Calculated properties

A neutral Al-on-Zn antisite in ZnAl (space group P4/nmm) (32-atom cell) was studied in r²SCAN (remark: doubtful), where its density of states within about 0.4 eV of the Fermi energy equals 0.325 states/eV per atom.
Within PBEsol, neutral antisite iron on the rhodium sublattice in Fe4 Pt1 Rh1 (space group F-43m, no. 216) (24-site supercell) is found to have a density of states within about 0.4 eV of the Fermi energy of 1.111 states/eV per atom, a DOS spin polarization near EF of 18.50 %, a total spin moment per cell of 39.77 Bohr magnetons and a largest local spin magnetic moment μ_spin of 2.881 Bohr magnetons.